ilmenite CdSnO3 (R-3) | HSE | theoretical min. direct gap 2.878 eV; vs experiment: band gap 3.07 eV (ilmenite)